1. MoHfTaC3 (Imm2): PET-OMAD-S (machine-learned potential) unit cell volume (Z = 2) 132.7 Å³
2. ZnIr2Se4 (Fd-3m): r2SCAN unit cell volume (56 atoms) 1158 Å³, volume per atom 20.67 Å³
3. Sr2CuFeSn2O6 (Pnc2): r2SCAN+U unit cell volume 364.6 Å³, number of formula units Z 2
4. ordered ZnS0.75Te0.25 (R3m): r2SCAN unit cell volume (hexagonal axes) 519.9 Å³, number of atoms in the cell 24
5. OsAsSe (P2_1/c): r2SCAN+rVV10+SOC unit cell volume (Z = 4) 212.3 Å³
6. Cd2Hg2S2TeSe (Pm): MACE-MPA-0+D3(BJ) (machine-learned potential) unit cell volume 230.8 Å³, number of formula units Z 1
7. Na4Sn3S8 (C2/c): r2SCAN unit cell volume (60 atoms) 1468 Å³
8. GaRhF6 (R-3): r2SCAN+SOC unit cell volume (hexagonal axes) 278.6 Å³, number of atoms in the cell 24
9. Ti4CrGa3 (I4/mmm): r2SCAN unit cell volume 240.2 Å³, number of atoms in the cell 16
10. Ca2Cu (I4/mmm): r2SCAN unit cell volume (6 atoms) 170.7 Å³
11. U3Cu3P4 (I-43d): PBE unit cell volume 699.2 Å³, number of formula units Z 4
12. Y2CoTiO6 (R-3): PBEsol unit cell volume (hexagonal axes) 332.2 Å³, number of formula units Z 3
13. GeSn8C (Imm2): MACE-MPA-0 (machine-learned potential) unit cell volume 588.6 Å³, number of formula units Z 2
14. Mg2LiGaS4 (I-42m): HSE06 unit cell volume (Z = 2) 342.7 Å³
15. ErTiSi (P4/nmm): r2SCAN unit cell volume (Z = 2) 120.5 Å³
16. Pd3AsSe (C2/m): r2SCAN unit cell volume (Z = 4) 358.2 Å³
17. Cu6MnO8 (Fm-3m): PBEsol unit cell volume (Z = 4) 574.2 Å³
18. Hg4Zn2SeS2Te3 (Pm): Stillinger-Weber (force field) unit cell volume 332.3 Å³, number of atoms in the cell 12
19. BaGeS2 (Pm): PBEsol unit cell volume 101.5 Å³, number of atoms in the cell 4
20. chalcopyrite MgSiN2 (I-42d): HSE06 unit cell volume (Z = 4) 168.2 Å³
21. MnFeP4 (P2_12_12): PBE unit cell volume (Z = 2) 155.9 Å³
22. Zn3Se2O (Cmc21): PBEsol unit cell volume (Z = 4) 433.5 Å³
23. Fe3Ni4As4 (P-43m): r2SCAN unit cell volume (11 atoms) 166.3 Å³
24. Pt4Ni5 (I4/mmm): MACE-MPA-0 (machine-learned potential) unit cell volume (Z = 2) 238.0 Å³, volume per atom 13.22 Å³
25. Fr2Li2ZnCuPo4 (C222): PET-MAD-S 1.6 (machine-learned potential) unit cell volume (20 atoms) 674.3 Å³, volume per atom 33.72 Å³
26. TiTa3Ga2C2 (P3m1): r2SCAN unit cell volume 112.0 Å³, number of formula units Z 1, volume per atom 14.00 Å³
27. Ba2Ni2Pd2Sb3 (I-4m2): PET-OMat-S (machine-learned potential) unit cell volume (18 atoms) 447.2 Å³
28. Pd8Mn (I4/mmm): HSE06 unit cell volume (Z = 2) 269.9 Å³
29. LaZr2Si (Cmcm): PET-MAD-S 1.6 (machine-learned potential) unit cell volume 395.6 Å³, number of atoms in the cell 16
30. Ni2InS3 (P-3m1): r2SCAN unit cell volume (12 atoms) 202.8 Å³
31. CoSnGe (F-43m): r2SCAN unit cell volume (12 atoms) 204.5 Å³, volume per atom 17.04 Å³
32. Cs2AgFeCl6 (Fm-3m): r2SCAN+rVV10 unit cell volume (Z = 4) 1058 Å³